Computed values

Formula, Symmetry, Case, Theory, Result
Na2Mn2GeS6, C2/m, -, r2SCAN meta-GGA, computed min. direct gap 1.03 eV
Ni2SSe, I-4m2, -, WC, density of states within about 0.4 eV of the Fermi energy 0.767 states/eV per atom; E − E(P-4m2 ordering) 21.17 meV/atom
Rh2Sc7Se2(010) surface, Imm2, slab thickness = 14.0 Å, HSE06 hybrid DFT, work function 3.63 eV
GeO6Pt2, C2/m, -, r²SCAN+rVV10, mean atoms-in-molecules (AIM) charge on Pt 1.61 e; mean atoms-in-molecules (AIM) charge on Ge 2.42 e; mean atoms-in-molecules (AIM) charge on O -0.94 e
C4H8Li2N8O10, P-1, -, r²SCAN+rVV10, enthalpy of formation -0.53 eV atom⁻¹
trigonal CaSb2O6(10-12)/cubic Lu2O3(100) heterojunction, -, -, r²SCAN+rVV10 with HSE06 band edges, band offset VBM(CaSb2O6) − VBM(Lu2O3) -0.99 eV; band offset CBM(CaSb2O6) − CBM(Lu2O3) -1.91 eV
Mg5S2Se2Te, Cm, -, HSE06 hybrid DFT, enthalpy of formation -1.33 eV atom⁻¹
Ge3Se3Sn2Te2, R-3m, -, r2SCAN meta-GGA, a 4.187 Å; lattice constant c 51.26 Å; calculated density 6.064 g/cm³; mean NN distance 2.937 Å
BaCuInZn, R3m, -, DFT (PBEsol), enthalpy of formation -0.18 eV atom⁻¹
MoPtRh2, Ama2, -, r2SCAN meta-GGA, density of states at the Fermi level with spin-orbit coupling 0.86 per eV per atom
AsCuGeTe, R3m, -, DFT-LDA, lowest zone-centre optic mode frequency (negative when imaginary) 46.07 1/cm
CdHg2MgSe4, I-42m, uniaxial strain ε = -0.8% along [100], PBE0, computed band-gap energy 1.68 eV
Cd4KP2Sb, R-3m, -, r²SCAN+rVV10, m*_DOS (electrons) 0.11 m₀; effective DOS N_c (T = 300 K) 9.3e+17 per cm³; energy of the next conduction band above the lowest one 0.35 eV; hole eff. mass 0.45 m₀; hole density-of-states effective mass 1.1 m₀; valence-band effective DOS at room temperature 3.1e+19 per cm³
Pd2CuZn3Al3, P-62m, -, r2SCAN meta-GGA, unscreened Drude ħω_p 5.92 eV; minimum Drude plasma frequency over polarization directions 5.03 eV; energy of the lowest-lying plasmon 16.13 eV; Q_LSP (−ε′/ε″) at 633 nm 0.49; solar absorptance at zero transmittance 31 %; visible transmittance T_vis at a film thickness of 10 nm 20 %
CCaFKO3, P-6m2, -, G0W0+BSE, lowest direct exciton binding energy 2.155 eV; refractive index at 589 nm including excitonic effects 1.585
Cd2HgSeTe2, Cmc2_1, -, HSE06+SOC, Seebeck coefficient at zero doping and 600 K with 1/τ(E) ∝ DOS(E) -648 μV K⁻¹; Seebeck coefficient at zero doping and 900 K with 1/τ(E) ∝ DOS(E) -426 μV K⁻¹